r2SCAN with HSE06 band edges predicts that the La_Sr defect in SrLi₄P₂ (space group R-3m, rhombohedral) has a transition level above valence band (+1/0) of 1.62 eV and a transition level below conduction band (+1/0) of 0.03 eV.
HSE06 hybrid DFT gives the TiCs₂F₆ (1 1 0) surface (space group Fm-3m, cubic) (film thickness 9.5 Å) a computed smallest direct gap of 7.097 eV.
r2SCAN + spin-orbit coupling predicts that hole carriers in As₂Te₂Se (space group R-3m, rhombohedral) (remark: The undoped crystal's own electrons and holes change the coefficient by 10 μV/K or more up to 10¹⁸ per cm³ at 600 K and up to 10¹⁹ at 900 K, and the second set's often at heavier doping and lower temperature too. Those values, of which some even have their sign reversed, hang on the gap, and on giving electrons and holes the same relaxation time. r2SCAN usually makes a gap too narrow. HSE06 gives these bands a gap of 0.61 eV) has a Seebeck coefficient at 900 K (doping 1e+19 per cm³) of 240 μV/K, a Seebeck coefficient at 900 K (doping 1e+20 per cm³) of 309 μV/K and a Seebeck coefficient at 900 K (doping 1e+21 per cm³) of 143 μV/K.
r2SCAN meta-GGA gives Ga₂SrP₂ (space group P6₃/mmc, hexagonal) a mean on site force constant (Sr) of 87 N/m, a mean on site force constant (Ga) of 132 N/m and a mean on site force constant (P) of 141 N/m.
HSE06 + spin-orbit coupling predicts that negative charge carriers (e⁻) in rhombohedral BiI₃ has a Seebeck coefficient at 300 K (doping 1e+18 per cm³) of -519 μV/K, a Seebeck coefficient at 300 K (doping 1e+19 per cm³) of -323 μV/K, a Seebeck coefficient at 300 K (doping 1e+20 per cm³) of -142 μV/K and a Seebeck coefficient at 300 K (doping 1e+21 per cm³) of -28 μV/K.
r2SCAN meta-GGA gives Ti₆Ca₂O₁₁N₂ (space group Cm, monoclinic) an electron density of states mass of 2.6 m_e, an effective density of conduction states at 300 K of 1e+20 per cm³, a distance to the next conduction band of 0.28 eV, a hole mass of 1.1 m_e, a hole density of states mass of 5.0 m_e and an effective density of valence states at 300 K of 2.8e+20 per cm³.
r2SCAN+rVV10 predicts that NH₄SnBr₃ (space group R3, rhombohedral) has an energy above hull of 33 meV/atom, a cohesive energy of 3.09 eV/atom, a density of 3.17 g/cm³ and a formation energy with spin-orbit coupling of -0.640 eV/atom.
r2SCAN+rVV10 gives DySI (space group Pmmn, orthorhombic) a mean Bader basin volume (Dy) of 16.2 Å³, a mean Bader basin volume (S) of 32.0 Å³ and a mean Bader basin volume (I) of 52.9 Å³.
r2SCAN+U predicts that Fe₄O₃F₅ (space group Cmcm, orthorhombic) (at T = 600 K) has a frequency below which heat is carried (50%) of 88 cm-1 and a frequency below which heat is carried (90%) of 247 cm-1.
r2SCAN+rVV10 with HSE06 band edges gives tetragonal hafnium oxide (101) covered by Cu₂CdSiSe₄(110) a valence offset (film less substrate) of 2.96 eV and a conduction offset (film less substrate) of -1.77 eV.
r2SCAN meta-GGA gives Ir₂Sc₂La (space group I4/mmm, tetragonal) a states at the Fermi level of 0.59 per eV per atom.
PET-OMat-S (machine-learned potential) gives the neutral V_Ag defect in GaAgTe₂ (space group P-4m2, tetragonal) (32-atom cell, μi = μi(pure element)) a defect formation energy of 0.32 eV.
PET-OMat-S (machine-learned potential) predicts that VNbTi₂Si₄ (space group Pmmm, orthorhombic) ((010) biaxial strain, ε = -1.5%) has an energy relative to the unstrained cell of 6.319 meV/atom and a mean in-plane stress, positive in tension of -4.804 GPa.
r2SCAN with HSE06 band edges gives Be on B's site in PbB4O7 (space group Pmn21) (site 4b at 0.25 0.82 0.97) (remark: further charges may be stable) a unpaired electrons (charge 0) of 1 and a unpaired electrons (charge -1) of 0.00.
HSE06 hybrid DFT predicts that the Li_Mg–N_O center in MgO has a binding energy (positive if they attract) (Fermi level at mid-gap) of -0.67 eV, a binding energy (positive if they attract) (Fermi level at the conduction band's bottom) of -0.78 eV and a binding energy (positive if they attract) (between neutral defects) of 1.48 eV.
r2SCAN with HSE06 band edges predicts that the P_Si defect in CdCu₂SiSe₄ (space group Pmn2₁, orthorhombic) (at the chemical potential limit most favorable to the defect) has a formation energy with Fermi level in mid gap of 1.67 eV.